Computed values

- Pt1 Ta1 Ti1 W1 (P4mm): r2SCAN unit cell volume 64.91 Å³, number of formula units Z 1, volume per atom 16.23 Å³
- Ir1 Pt2 Zn1 (P4/mmm): LDA volume of the conventional unit cell (4 atoms) 56.00 Å³